Al2MgMnPt4 (space group No. 166); r²SCAN; DOS at the Fermi level (SOC included) 0.41 per eV per atom; cohesive energy Ec including the spin-orbit interaction 4.97 eV per atom
HgK3Np2O9 (space group No. 164); r²SCAN; DOS at the Fermi level (SOC included) 0.74 per eV per atom
InIrMg2 (space group No. 123); r²SCAN; DOS at the Fermi level (SOC included) 0.31 per eV per atom
BaSn6Te8 (space group No. 147); r²SCAN+rVV10; DOS at the Fermi level (SOC included) 0.50 per eV per atom
AlSnSrZn2 (space group No. 107); r²SCAN; DOS at the Fermi level (SOC included) 0.24 per eV per atom
Au12CuMg3 (space group No. 123); r²SCAN; DOS at the Fermi level (SOC included) 0.33 per eV per atom
InNiPtSc (space group No. 216); r²SCAN; DOS at the Fermi level (SOC included) 0.42 per eV per atom
Ga6IrY2 (space group No. 12); r²SCAN; DOS at the Fermi level (SOC included) 0.38 per eV per atom
CrTaW2 (space group No. 216); r²SCAN; DOS at the Fermi level (SOC included) 0.49 per eV per atom; cohesive energy Ec including the spin-orbit interaction 6.50 eV per atom
Au2LaPd4 (space group No. 139); r²SCAN; DOS at the Fermi level (SOC included) 0.39 per eV per atom
GaSc6Sn2 (space group No. 189); r²SCAN; DOS at the Fermi level (SOC included) 0.46 per eV per atom
GaHf2Zn3 (space group No. 25); r²SCAN; DOS at the Fermi level (SOC included) 0.39 per eV per atom